## BaSbO(BO3) (space group Pnma), O vacancy, site 4c at 0.41 0.25 0.58
r2SCAN with HSE06 band edges results
remark: further charges may be stable
emission FWHM at 300 K for electron capture in charge state +1: 0.63 eV

## ZnSiAsP (space group I212121), vacant phosphorus site (Va(P))
r2SCAN with HSE06 band edges results
photoluminescence linewidth at 300 K for recombination of a valence-band hole with the defect in charge state -1: 0.38 eV